Computed values

We ran PBEsol on copper indium aluminum sulfide (Cu2InAlS4) (I-42m) (ε_[001] = -1.5%, uniaxial) and found that its lowest optical phonon at the zone centre (negative if imaginary) is 69.09 cm⁻¹.

When Cd3ZnS3Te (Pm) is calculated with LDA, the lowest optical phonon at the zone centre (negative if imaginary) is 38.86 cm⁻¹.

When Ba4BiTe2Br (I4/mmm) (at the lattice parameters of Sr4BiTe2Br) is calculated with HSE06, the lowest optical phonon at the zone centre (negative if imaginary) is 36.69 cm⁻¹.

We ran SevenNet-l3i5 (machine-learned potential) on intermetallic ZnYAl4 (Immm) and found that its lowest optical phonon at the zone centre (negative if imaginary) is 60.29 cm⁻¹.